DFT results

LDA run on CdHfO3 [R3c] finished: unit cell volume (hexagonal axes) = 368.5 Å³, number of formula units Z = 6, volume per atom = 12.28 Å³
r2SCAN+U run on CsCoF4 [P4/mmm] finished: conventional cell volume (Z = 1) = 99.06 Å³, volume per atom = 16.51 Å³
r²SCAN run on intermetallic Ba2AuBi [Cmcm] finished: cell volume V (16 atoms) = 670.6 Å³
r2SCAN+U run on K2CuV2O7 [P-421m] finished: unit cell volume = 398.9 Å³, number of formula units Z = 2
r2SCAN+rVV10 run on Hg3CdTe4 [I-42m] finished: volume of the conventional unit cell (16 atoms) = 556.3 Å³
WC run on CaF2 (calcium fluoride) [Fm-3m] finished: conventional cell volume = 159.5 Å³, number of formula units Z = 4
SevenNet-l3i5 (machine-learned potential) run on Hg3Se2Te [Imm2] finished: unit cell volume = 394.3 Å³, number of atoms in the cell = 12, volume per atom = 32.86 Å³
HSE run on BiInO4 [Cmmm] finished: unit cell volume = 158.5 Å³, number of formula units Z = 2
HSE run on Ga4NP2Sb [Fmm2] (remark: doubtful: the cell may not be fully relaxed) finished: unit cell volume = 617.2 Å³, number of formula units Z = 4
GGA-PBEsol run on AuCdSn8 [C222] finished: unit cell volume (Z = 2) = 513.6 Å³, volume per atom = 25.68 Å³
r²SCAN run on Y3AlO6 (yttrium aluminum oxide) [Cmc21] finished: unit cell volume = 521.6 Å³, number of atoms in the cell = 40
r²SCAN run on intermetallic Sc2NiZn [Fm-3m] finished: cell volume V (Z = 4) = 271.5 Å³
GGA-PBEsol run on HgMg4Se2Te3 [R3m] finished: cell volume (hexagonal axes) = 921.8 Å³, number of atoms in the cell = 30
r²SCAN run on Rh2CoAl3 [P4/mmm] finished: unit cell volume = 75.69 Å³, number of formula units Z = 1
GGA-PBE run on Sr2TiSnO6 (strontium titanium tin oxide) [Fm-3m] finished: unit cell volume = 522.4 Å³, number of formula units Z = 4
r²SCAN run on Pd8In2SnPbSb4 [Cmmm] finished: cell volume V = 662.2 Å³, number of atoms in the cell = 32